Computed values

- CsSi(P₂O₇)F (No. 4), F monovacancy (V_F): r2SCAN with HSE06 band edges zero phonon line (hole capture at charge 0) 4.90 eV, relaxation energy (hole capture at charge 0) 2.35 eV, mean phonon energy (hole capture at charge 0) 76 meV, classical barrier to nonradiative capture (hole capture at charge 0) 0.70 eV, emission peak if radiative (hole capture at charge 0) 2.56 eV, emission width at 300 K (hole capture at charge 0) 1.05 eV
- K2GeSe3 (P-1), K vacancy, site 2i at 0.1 0.2 0.12: r2SCAN+rVV10 with HSE06 band edges (remark: further charges may be stable) zero phonon line (electron capture at charge 0) 1.78 eV, relaxation energy (electron capture at charge 0) 0.95 eV, mean phonon energy (electron capture at charge 0) 18 meV, lower bound on the Huang Rhys factor (electron capture at charge 0) 53.7, classical barrier to nonradiative capture (electron capture at charge 0) 0.18 eV, emission peak if radiative (electron capture at charge 0) 0.83 eV
- SrZnF₄ (No. 88), F monovacancy (V_F): r2SCAN with HSE06 band edges (remark: further charges may be stable) zero phonon line (hole capture at charge -1) 5.93 eV, relaxation energy (hole capture at charge -1) 2.45 eV, mean phonon energy (hole capture at charge -1) 31 meV, lower bound on the Huang Rhys factor (hole capture at charge -1) 79.0, classical barrier to nonradiative capture (hole capture at charge -1) 1.24 eV, emission peak if radiative (hole capture at charge -1) 3.48 eV
- ordered CdTe₀.₂S₀.₈ (No. 119), Cd monovacancy (V_Cd), 4e (0, 0, 0.19): r2SCAN+rVV10 with HSE06 band edges (remark: further charges may be stable) zero phonon line (electron capture at charge -1) 0.17 eV, relaxation energy (electron capture at charge -1) 0.31 eV, mean phonon energy (electron capture at charge -1) 20 meV, lower bound on the Huang Rhys factor (electron capture at charge -1) 15.4, classical barrier to nonradiative capture (electron capture at charge -1) 0.02 eV
- Sr₂Ge₃O₈ (No. 12), substitutional vanadium impurity at the Ge site, site multiplicity 4, Wyckoff letter h, frac. coords 0 0.26 0.5: r2SCAN with HSE06 band edges zero phonon line (electron capture at charge +1) 2.51 eV, relaxation energy (electron capture at charge +1) 0.97 eV, mean phonon energy (electron capture at charge +1) 73 meV, lower bound on the Huang Rhys factor (electron capture at charge +1) 13.4, classical barrier to nonradiative capture (electron capture at charge +1) 0.61 eV, emission peak if radiative (electron capture at charge +1) 1.54 eV
- TeSe (P1), F on Se's site, site 1a at 0.5 0.23 0.68: r2SCAN+rVV10 with HSE06 band edges zero phonon line (hole capture at charge -1) 0.53 eV, relaxation energy (hole capture at charge -1) 0.16 eV, mean phonon energy (hole capture at charge -1) 14 meV, lower bound on the Huang Rhys factor (hole capture at charge -1) 11.6, classical barrier to nonradiative capture (hole capture at charge -1) 0.22 eV, emission peak if radiative (hole capture at charge -1) 0.37 eV
- CdSiP₂ chalcopyrite, interstitial Si (Siᵢ): r2SCAN with HSE06 band edges (remark: further charges may be stable) zero phonon line (electron capture at charge +1) 1.27 eV, relaxation energy (electron capture at charge +1) 1.19 eV
- Rb₂Zn₂AsP (No. 187), As on the Zn site (As_Zn), 1c site (1/3, 2/3, 0): r2SCAN+rVV10 with HSE06 band edges (remark: further charges may be stable) zero phonon line (electron capture at charge +1) 0.76 eV, relaxation energy (electron capture at charge +1) 0.47 eV, mean phonon energy (electron capture at charge +1) 21 meV, lower bound on the Huang Rhys factor (electron capture at charge +1) 22.0, classical barrier to nonradiative capture (electron capture at charge +1) 0.04 eV
- Sc₂TeSe₂ (No. 71), substitutional Mn impurity at the Sc site (Mn_Sc): r2SCAN+rVV10 with HSE06 band edges zero phonon line (electron capture at charge 0) 1.11 eV, relaxation energy (electron capture at charge 0) 0.31 eV, mean phonon energy (electron capture at charge 0) 20 meV, emission peak if radiative (electron capture at charge 0) 0.80 eV
- InAsSe₃ (No. 36), interstitial Se (Seᵢ): r2SCAN+rVV10 with HSE06 band edges zero phonon line (hole capture at charge +1) 0.62 eV, relaxation energy (hole capture at charge +1) 0.54 eV
- Pb₂O₃ (No. 148), O monovacancy (V_O): r2SCAN+rVV10 with HSE06 band edges (remark: further charges may be stable) zero phonon line (electron capture at charge +2) 1.27 eV, relaxation energy (electron capture at charge +2) 0.77 eV, mean phonon energy (electron capture at charge +2) 31 meV, classical barrier to nonradiative capture (electron capture at charge +2) 0.08 eV
- Sr2SmSbO6 (P21/c), Sm vacancy: r2SCAN with HSE06 band edges zero phonon line (electron capture at charge -2) 3.85 eV, relaxation energy (electron capture at charge -2) 1.34 eV, mean phonon energy (electron capture at charge -2) 49 meV, lower bound on the Huang Rhys factor (electron capture at charge -2) 27.4, classical barrier to nonradiative capture (electron capture at charge -2) 1.17 eV, emission peak if radiative (electron capture at charge -2) 2.51 eV